hexagonal TiCoGe (titanium cobalt germanide) [#189], -0.8% [0001] uniaxial strain by DFT (r2SCAN) -> D(E) averaged from about 0.2 eV below to about 0.2 eV above EF 0.595 states/eV per atom, electron spin polarization in an energy window around EF 16.81 %, largest on-site spin moment 0.561 Bohr magnetons